Calculated properties

Ni3InN in Pm-3m | rev-vdW-DF2 | volume 11.6 Å³/atom